{"formula": "ZrSiS", "sg": "P4/nmm", "case": "S-site Cl, 1 in 8", "xc": "PET-MAD-S 1.6 (machine-learned potential)", "substitution energy [eV]": 0.50}